Computed values

PBE+U predicts that CaB₂MnO₆ (R3̄, no. 148) has a cell volume V (hexagonal axes) of 312.9 Å³, a number of atoms in the cell of 30 and a volume per atom of 10.43 Å³.
DFT (PBEsol) gives ordered Mo₂.₅W₀.₅Co (P4̄m2, no. 115) a cell volume V (8 atoms) of 113.3 Å³.
DFT (r2SCAN) predicts that LiFeTe₂ (P3̄m1, no. 164) has a cell volume V of 93.80 Å³ and a number of formula units Z of 1.
r²SCAN+D3(BJ) gives TlAlPAs (P4̄m2, no. 115) a cell volume V of 196.6 Å³ and a number of atoms in the cell of 8.
SevenNet-0 (machine-learned potential) gives ordered CoGe₀.₅Si₀.₅ (P2₁, no. 4) a cell volume V (8 atoms) of 93.25 Å³ and a volume per atom of 11.66 Å³.
r²SCAN+rVV10 predicts that Na₂Ga₄Th₄N₅ (P3̄m1, no. 164) has a cell volume V of 303.6 Å³, a number of atoms in the cell of 15 and a volume per atom of 20.24 Å³.
r²SCAN+U predicts that K₂Pu₃O₈(TeO₃)₂ (P1̄, no. 2) has a cell volume V of 354.7 Å³ and a number of formula units Z of 1.
DFT (r2SCAN) gives calcium lanthanum sulfide (Pbam, no. 55) a cell volume V (14 atoms) of 362.9 Å³ and a volume per atom of 25.92 Å³.